| crystal | symmetry | case | theory | remark | result |
|---|---|---|---|---|---|
| Ga2Zn3CdAg2S8 | P1, no. 1 | - | DFT-r2SCAN | - | heat capacity at constant volume (50 K) 117 J/(mol K); heat capacity at constant volume (100 K) 221 J/(mol K); heat capacity at constant volume (200 K) 328 J/(mol K); heat capacity at constant volume (298 K) 363 J/(mol K); heat capacity at constant volume (600 K) 389 J/(mol K); heat capacity at constant volume (1000 K) 395 J/(mol K) |
| Zn2FeRh3O8 | R-3m | - | r²SCAN+U | - | S_vib(50 K) 11 J/(mol K); S_vib(100 K) 52 J/(mol K); S_vib(200 K) 151 J/(mol K); S_vib(298 K) 244 J/(mol K); S_vib(600 K) 451 J/(mol K); S_vib(1000 K) 620 J/(mol K) |
| PdIr2Rh4 | R-3m, no. 166 | - | DFT-r2SCAN | - | distance to the convex hull 28 meV per atom; cohesive energy of the solid 5.72 eV/atom; electronic DOS g(EF) 1.25 per eV per atom; bare Sommerfeld coefficient 20.58 mJ/(mol K²); ρ_calc 15.27 g/cm³; formation enthalpy with spin-orbit coupling -0.001 eV/atom |
| amorphous Sb53Se47 | - | - | r²SCAN+rVV10 | a learned potential made the glass | vibrational entropy (300 K) 5.53 k_B per atom; ZPE 20.6 meV per atom |
| PdRuZr2Sb2 | I-42d, no. 122 | - | DFT-r2SCAN | - | S_vib(50 K) 15.6 J/(mol K); S_vib(100 K) 62.4 J/(mol K); S_vib(200 K) 144.0 J/(mol K); S_vib(298 K) 199.2 J/(mol K); S_vib(600 K) 300.6 J/(mol K); S_vib(1000 K) 376.8 J/(mol K) |
| Pd5Pb3 intermetallic | - | - | DFT-r2SCAN | - | relative formation volume -9.77 %; ΔHf -232.64 kJ/mol; energy with respect to the most stable combination of other phases -4.56 kJ/mol; elastic modulus 82.400 GPa; volume modulus of elasticity 111.5 GPa; isotropic shear modulus G 29.9 GPa |
| Mg2Ba2As2O | C2/m, no. 12 | - | DFT-r2SCAN | - | S_vib(50 K) 32.2 J/(mol K); S_vib(100 K) 88.9 J/(mol K); S_vib(200 K) 178.5 J/(mol K); S_vib(298 K) 240.1 J/(mol K); S_vib(600 K) 356.3 J/(mol K); S_vib(1000 K) 443.8 J/(mol K) |
| CsCl-type FeV | - | - | DFT-r2SCAN | - | S_vib(50 K) 2.0 J/(mol K); S_vib(100 K) 12.6 J/(mol K); S_vib(200 K) 36.2 J/(mol K); S_vib(298 K) 53.6 J/(mol K); S_vib(600 K) 87.0 J/(mol K); S_vib(1000 K) 112.0 J/(mol K) |
| Al2Ru | I4/mmm, no. 139 | - | PBEsol+DMFT | - | electronic heat capacity coefficient 0.666 mJ/(mol K²) |
| Zn3Co2 | P4_132, no. 213 | double counting: fixed, bands: pbesol, kelvin: 600 | PBEsol+DMFT at 600 K with a fixed double counting | - | DMFT magnetic-ion character of the band-edge states (lesser of the two edge values, 0 if there is no gap or a broad band defines it) 0.00 %; electronic heat capacity coefficient by DMFT 31.0 mJ/(mol K²) |
| ZrNiTeO6 | P-31c, no. 163 | - | r²SCAN+U | - | S_vib(50 K) 11.7 J/(mol K); S_vib(100 K) 40.5 J/(mol K); S_vib(200 K) 106.2 J/(mol K); S_vib(298 K) 165.6 J/(mol K); S_vib(600 K) 297.9 J/(mol K); S_vib(1000 K) 406.8 J/(mol K) |
| CoZn13 intermetallic | - | - | DFT-r2SCAN | - | relative formation volume -2.44 %; ΔHf -65.9 kJ/mol; energy with respect to the most stable combination of other phases -22 kJ/mol; elastic modulus 124 GPa; volume modulus of elasticity 103 GPa; isotropic shear modulus G 47 GPa |
| PuInTl2S4 | P2/m, no. 10 | - | r²SCAN+rVV10 | - | distance to the convex hull 43 meV per atom; cohesive energy of the solid 3.99 eV/atom; electronic DOS g(EF) 0.05 per eV per atom; bare Sommerfeld coefficient 0.88 mJ/(mol K²); ρ_calc 7.30 g/cm³; formation enthalpy with spin-orbit coupling -1.027 eV/atom |
| GeP2Se6 | R3, no. 146 | - | r²SCAN+rVV10 | - | heat capacity at constant volume (50 K) 78.3 J/(mol K); heat capacity at constant volume (100 K) 139.5 J/(mol K); heat capacity at constant volume (200 K) 187.2 J/(mol K); heat capacity at constant volume (298 K) 204.3 J/(mol K); heat capacity at constant volume (600 K) 218.7 J/(mol K); heat capacity at constant volume (1000 K) 222.3 J/(mol K) |
| ZnAgNiLa2 | P2_1/m, no. 11 | - | DFT-r2SCAN | - | distance to the convex hull 4 meV per atom; cohesive energy of the solid 3.69 eV/atom; electronic DOS g(EF) 0.85 per eV per atom; bare Sommerfeld coefficient 10.05 mJ/(mol K²); ρ_calc 7.19 g/cm³ |
| Ga4Ir2RuMg | R-3m, no. 166 | - | DFT-r2SCAN | - | distance to the convex hull 105 meV per atom; cohesive energy of the solid 4.60 eV/atom; electronic DOS g(EF) 0.26 per eV per atom; bare Sommerfeld coefficient 4.96 mJ/(mol K²); ρ_calc 11.51 g/cm³; formation enthalpy with spin-orbit coupling -0.387 eV/atom |